Computed values

cesium copper manganese chloride (Cs$_{2}$CuMnCl$_{6}$) (space group P4/nmm) | r2SCAN+U+rVV10 | lattice vibrational entropy at 50 K: 61 J/(mol K) | lattice vibrational entropy at 100 K: 162 J/(mol K) | lattice vibrational entropy at 200 K: 307 J/(mol K) | lattice vibrational entropy at 298 K: 400 J/(mol K) | lattice vibrational entropy at 600 K: 571 J/(mol K) | lattice vibrational entropy at 1000 K: 697 J/(mol K)
IrAsSe (space group Pca2$_{1}$) | DFT-r2SCAN | lattice vibrational entropy at 50 K: 4.8 J/(mol K) | lattice vibrational entropy at 100 K: 22.2 J/(mol K) | lattice vibrational entropy at 200 K: 58.5 J/(mol K) | lattice vibrational entropy at 298 K: 84.9 J/(mol K) | lattice vibrational entropy at 600 K: 135.0 J/(mol K) | lattice vibrational entropy at 1000 K: 172.5 J/(mol K)
tantalum niobium oxide (TaNbO$_{5}$) (space group Cc) | DFT-r2SCAN | lattice vibrational entropy at 50 K: 11.2 J/(mol K) | lattice vibrational entropy at 100 K: 37.1 J/(mol K) | lattice vibrational entropy at 200 K: 93.1 J/(mol K) | lattice vibrational entropy at 298 K: 140.7 J/(mol K) | lattice vibrational entropy at 600 K: 243.6 J/(mol K) | lattice vibrational entropy at 1000 K: 327.6 J/(mol K)
C8H10N4NiO6S2 (space group P-1) | r2SCAN+rVV10 | lattice vibrational entropy at 50 K: 28 J/(mol K) | lattice vibrational entropy at 100 K: 96 J/(mol K) | lattice vibrational entropy at 200 K: 229 J/(mol K) | lattice vibrational entropy at 298 K: 347 J/(mol K) | lattice vibrational entropy at 600 K: 648 J/(mol K) | lattice vibrational entropy at 1000 K: 942 J/(mol K)
GeSbP (space group Pm) | r2SCAN+rVV10 | lattice vibrational entropy at 50 K: 15.6 J/(mol K) | lattice vibrational entropy at 100 K: 38.4 J/(mol K) | lattice vibrational entropy at 200 K: 75.6 J/(mol K) | lattice vibrational entropy at 298 K: 102.0 J/(mol K) | lattice vibrational entropy at 600 K: 151.8 J/(mol K) | lattice vibrational entropy at 1000 K: 189.6 J/(mol K)
Cu$_{2}$HgSiTe$_{3}$S (space group Cm) | r2SCAN+rVV10 | lattice vibrational entropy at 50 K: 59.2 J/(mol K) | lattice vibrational entropy at 100 K: 135.2 J/(mol K) | lattice vibrational entropy at 200 K: 244.0 J/(mol K) | lattice vibrational entropy at 298 K: 316.8 J/(mol K) | lattice vibrational entropy at 600 K: 451.2 J/(mol K) | lattice vibrational entropy at 1000 K: 552.0 J/(mol K)
La2P3N7 (space group C2/c) | DFT-r2SCAN | lattice vibrational entropy at 50 K: 8 J/(mol K) | lattice vibrational entropy at 100 K: 38 J/(mol K) | lattice vibrational entropy at 200 K: 107 J/(mol K) | lattice vibrational entropy at 298 K: 170 J/(mol K) | lattice vibrational entropy at 600 K: 326 J/(mol K) | lattice vibrational entropy at 1000 K: 466 J/(mol K)
FeVSbO$_{6}$ (space group P4$_{2}$nm) | r2SCAN+U | lattice vibrational entropy at 50 K: 4.5 J/(mol K) | lattice vibrational entropy at 100 K: 25.2 J/(mol K) | lattice vibrational entropy at 200 K: 85.5 J/(mol K) | lattice vibrational entropy at 298 K: 143.1 J/(mol K) | lattice vibrational entropy at 600 K: 274.5 J/(mol K) | lattice vibrational entropy at 1000 K: 382.5 J/(mol K)